DFT results

- Mo3TeS2Se3 (space group Cm): r²SCAN+rVV10 (remark: doubtful) electron effective mass 0.62 m_e
- PtV6Sb (space group Pm-3): r2SCAN volume 14.4 Å³/atom
- K2CsSb (space group Fm-3m), ε_biax = -1% in the (001) plane: HSE06 calculated band gap 1.63 eV [lab value: unstrained K2CsSb (Fm-3m): band gap = 1.0 eV]
- Ga4Cu3Y (space group P4/mmm): r2SCAN electrons per atom (filled shells, Ga 4p) 2.3, band centre from the Fermi level (filled shells, Ga 4p) -3.59 eV
- In3ZnAsTe4 (space group P1): r2SCAN (remark: signs depend on the cell's orientation) second-harmonic coefficient (d16) 2.18 pm/V, second-harmonic coefficient (d33) -1.10 pm/V, second-harmonic coefficient (d32) 0.92 pm/V, second-harmonic coefficient (d31) 0.68 pm/V
- Co3Ca2SrN3 (space group P42/mmc): r2SCAN (remark: without scattering by spins) lattice thermal conductivity along a at 300 K by the Boltzmann equation in r2SCAN 24.41 W/(m K), lattice thermal conductivity along b at 300 K by the Boltzmann equation in r2SCAN 24.41 W/(m K), lattice thermal conductivity along c at 300 K by the Boltzmann equation in r2SCAN 4.58 W/(m K), mean lattice thermal conductivity with one isotope of each element at 300 K by the Boltzmann equation in r2SCAN 18.04 W/(m K), lattice thermal conductivity in its best direction at 300 K by the Boltzmann equation in r2SCAN 24.41 W/(m K)
- CsLiCeS3 (space group P21/m): r²SCAN+rVV10 shifted to the HSE06 gap refractive index at long wavelengths 2.21, electronic permittivity 4.88, refractive index at 589 nm 2.44, birefringence at long wavelengths 0.228, birefringence at 589 nm 0.378, onset of direct absorption at 1 per μm 2.45 eV
- K4La3CeS8 (space group R-3m): r²SCAN+rVV10 mean Bader basin volume (K) 21.4 Å³, mean Bader basin volume (La) 21.4 Å³, mean Bader basin volume (Ce) 20.8 Å³, mean Bader basin volume (S) 35.7 Å³